Within r²SCAN, Li2MgPt2O6 in C2/m is found to have a convex hull distance ΔE_hull of 38 meV per atom, a cohesive energy of 4.54 eV per atom, a D_calc of 7.53 g/cm3 and an E_form (SOC) of -1.534 eV per atom.

L12 ZrPt3 in Pm-3m was studied in r²SCAN, where its bare intraband plasma frequency ħω_p equals 2.35 eV, its position of the lowest plasmon resonance equals 12.85 eV, its interband absorption onset energy equals 0.63 eV, its fraction of incident sunlight absorbed by an opaque specimen equals 43 %, its T_vis of a 10 nm film equals 13 % and its interband ε2 averaged over 800–2500 nm equals 12.

BaMgAgAl2 in Imm2 was studied in r²SCAN, where its Ba atomic magnetic moment μ(Ba) equals 0.04 Bohr magnetons and its Mg atomic magnetic moment μ(Mg) equals 0.03 Bohr magnetons.

Nb2 Si2 Ta1 in P4/mbm was studied in r²SCAN, where its E_form equals -0.69 eV per atom.

Within r²SCAN, Ag1 In5 La6 in Cmmm (remark: elastically unstable) is found to have an elastic constant C11 of 86.2 GPa, an elastic constant C12 of 19.4 GPa, an elastic constant C13 of 47.0 GPa, an elastic constant C22 of 88.3 GPa, an elastic constant C23 of 38.2 GPa and an elastic constant C33 of 59.0 GPa.

Au6 Cd1 Mg3 in P2_1/m was studied in r²SCAN, where its rigidity modulus equals 26 GPa and its modulus of elasticity equals 71 GPa.

Cs4 H2 S2 Se1 in I4/mmm was studied in HSE, where its calculated minimum direct energy gap equals 3.10 eV and its calculated band-gap energy (incl. SOC) equals 2.86 eV.

B4 Re1 U1 in Cmmm was studied in r²SCAN, where its K0 equals 254 GPa.

Within r²SCAN, Ag5 Ir1 Sc6 in Immm is found to have a K0 of 98 GPa.

Within r²SCAN, Nb2 Sb1 Ti1 in Ama2 is found to have a Sb quadrupolar coupling magnitude of 8.77 MHz and a frequency of the uppermost Sb NQR line of 2.57 MHz.

Within optPBE-vdW, Hf2 S1 in P6_3/mmc (-1.2% uniaxial deformation along [11-20]) is found to have a frequency of the lowest Γ-point optical mode (negative values denote imaginary frequencies) of 75.09 cm-1.

Cu2 Ge1 Hg1 Te4 in Aem2 was studied in MS-PBEl (remark: doubtful: it includes the strain energy of another functional's geometry), where its E_form equals -0.07 eV per atom.

Within r²SCAN+U, C8H8N2Na2O14U in P-1 is found to have a Vzz(N) of -8.68 ×10²¹ V/m², a (Vxx − Vyy)/Vzz at the N site of 0.44, a N quadrupolar coupling magnitude of 4.29 MHz and a frequency of the uppermost N NQR line of 3.69 MHz.

CuNb2O6 in P-1 was studied in r²SCAN shifted to the HSE06 gap, where its threshold energy for direct absorption of 1 per micrometer equals 3.97 eV, its calculated absorption onset relative to the band gap equals 0.20 eV, its threshold energy for direct absorption of 10 per micrometer equals 4.03 eV, its α_dir(589 nm) equals 0.00 per μm and its ideal solar cell efficiency for a 0.5 μm thick absorber with direct absorption only equals 0.0 %.

Mg1 Se1 Te2 Zn2 in Imm2 (sheared by +6.75% between the [100] and [010] axes) was studied in DFT-LDA, where its calculated Eg equals 1.25 eV.

Within r²SCAN+rVV10, R-3m Bi2GeTe4(0001) on F-43m InP(111)B is found to have a work of separation of 0.428 J/m² and a shortest interfacial contact distance of 3.16 angstrom.

Within r²SCAN, Ag1 Nb3 in Cmmm is found to have an elastic constant C11 of 221 GPa, an elastic constant C12 of 133 GPa, an elastic constant C13 of 120 GPa, an elastic constant C22 of 242 GPa, an elastic constant C23 of 95.2 GPa and an elastic constant C33 of 245 GPa.

P-type carriers in In2 Mg3 Se6 in R3 was studied in HSE06 with spin–orbit coupling, where its 600 K Seebeck coefficient when doped to 1e+18 carriers per cubic centimeter equals 637 μV/K, its 600 K Seebeck coefficient when doped to 1e+19 carriers per cubic centimeter equals 440 μV/K, its 600 K Seebeck coefficient when doped to 1e+20 carriers per cubic centimeter equals 248 μV/K and its 600 K Seebeck coefficient when doped to 1e+21 carriers per cubic centimeter equals 90 μV/K.

B6 C3 Th2 Y1 in P6/mmm was studied in r²SCAN, where its Vzz(B) equals 1.07 ×10²¹ V/m², its (Vxx − Vyy)/Vzz at the B site equals 0.91, its B quadrupolar coupling magnitude equals 1.05 MHz, its frequency of the uppermost B NQR line equals 0.593 MHz, its Vzz(C) equals 2.74 ×10²¹ V/m² and its (Vxx − Vyy)/Vzz at the C site equals 0.68.

LuNiSi2 in Cmcm was studied in r²SCAN, where its partial DOS of Lu 5d states at EF per eV and Lu atom equals 0.45, its partial DOS of Lu 4f states at EF per eV and Lu atom equals 0.003, its partial DOS of Ni 3d states at EF per eV and Ni atom equals 0.29 and its partial DOS of Si 3p states at EF per eV and Si atom equals 0.18.

Within r²SCAN with HSE06 band edges, iron replacing thulium in AgTmSe₂ in #19 (growth conditions most conducive to defect formation) (remark: further charges may be stable) is found to have an E_f(q = +1, EF = E_VBM) of 2.03 eV, an E_f(q = 0, EF = E_VBM) of 1.05 eV, an E_f(q = -1, EF = E_VBM) of 1.61 eV, an E_f(q = -2, EF = E_VBM) of 3.39 eV and an E_f(q = -3, EF = E_VBM) of 5.92 eV.

BaPtAs in P-6m2 was studied in r²SCAN, where its frequency of the lowest Γ-point optical mode (negative values denote imaginary frequencies) equals 69.93 cm-1.

SbGaTe3 in P21/m was studied in HSE06+D3(BJ), where its E_form equals -0.17 eV per atom.

Within N12, Pt1 Zn3 in I4/mmm is found to have a cell volume per atom of 13.9 A^3/atom.

Gd1 O12 Y7 in I2_12_12_1 was studied in r²SCAN, where its magnetic moment equals 0.35 Bohr magnetons per atom.

P-type carriers in Ag2 Mg1 S1 Se3 Si1 in Cm was studied in HSE06 with spin–orbit coupling, where its 900 K Seebeck coefficient when doped to 1e+18 carriers per cubic centimeter equals 730 μV/K, its 900 K Seebeck coefficient when doped to 1e+19 carriers per cubic centimeter equals 532 μV/K, its 900 K Seebeck coefficient when doped to 1e+20 carriers per cubic centimeter equals 336 μV/K and its 900 K Seebeck coefficient when doped to 1e+21 carriers per cubic centimeter equals 150 μV/K.

V2O4(SO4) in Pnma was studied in r²SCAN+rVV10 (remark: has imaginary modes; without LO-TO splitting), where its highest phonon wavenumber at q = 0 (without LO–TO splitting) equals 1387 cm-1.

O9 Ti3 V2 in C2/c (at 300 kelvin) was studied in r²SCAN+U, where its cubic-to-harmonic force ratio in percent at classical thermal displacements equals 15, its % of heat-carrying phonon scattering from 4ph processes equals 7 and its percentage contribution of tunneling to thermal conductivity equals 15.

F4 Mn1 Sr1 in Cmc2_1 was studied in r²SCAN+U, where its cell volume per atom equals 14.7 A^3/atom.

Au2 Ba1 Mg1 in R-3m was studied in r²SCAN, where its ε″ (interband, 3 eV) equals 4.0 and its ε″ (interband, 5 eV) equals 4.7.

Within HSE, Hf1 N2 Zn1 in P3m1 is found to have a calculated minimum direct energy gap of 3.69 eV, a calculated band-gap energy (incl. SOC) of 3.31 eV, a D_calc of 9.33 g/cm3 and an energy relative to competing phases of -45 meV per atom.

ScZn2Ga in Cmcm was studied in r²SCAN, where its Sc 3d orbital occupancy per atom equals 2.0, its band center ε_3d − EF of occupied Sc states equals -1.70 eV, its Zn 3d orbital occupancy per atom equals 9.9, its band center ε_3d − EF of occupied Zn states equals -7.59 eV, its Ga 4s orbital occupancy per atom equals 1.4 and its band center ε_4s − EF of occupied Ga states equals -7.02 eV.